| formula | space group | theory | Heyd–Scuseria–Ernzerhof (HSE06) bulk modulus B [GPa] | shear modulus calculated with the HSE06 hybrid functional [GPa] | elastic modulus E at the HSE06 level [GPa] |
|---|---|---|---|---|---|
| TcNi2B2 (technetium nickel boride) | C2/m, No. 12 | HSE06 hybrid DFT | 290 | 132 | 345 |
| GaGeO3 | P-31m, No. 162 | HSE06 hybrid DFT | 137.9 | 65 | 168 |